{"compound": "CrVO3", "space_group": "P2/c", "system": "double counting: following, kelvin: 600", "method": "PBEsol+DMFT at 600 K, paramagnetic", "paramagnetic DFT+DMFT gap [eV]": 0.7, "max. long-lived local moment m_z (DMFT, PM phase) [Bohr magnetons]": 2.9, "largest equal-time local moment along one axis in DMFT [Bohr magnetons]": 3.03}
{"compound": "Li8TeO3", "space_group": "Pm-3m", "method": "DFT-PBEsol", "remark": "doubtful: the cell and its end members may not have kept one structure", "mixing energy relative to Li2O and Li2Te in the Fm-3m structure [meV atom⁻¹]": 298.8}
{"compound": "NaCrTiO4", "space_group": "P2_1/m", "method": "DFT (LDA)", "crystal density [g/cm3]": 3.95}
{"compound": "wurtzite indium nitride", "space_group": "P6_3mc", "system": "(0001) plane strained biaxially by +3%", "method": "PET-OMat-S+D3(BJ) (machine-learned potential)", "elastic strain energy [meV atom⁻¹]": 20.02, "average in-plane stress (tensile positive) [GPa]": 6.542}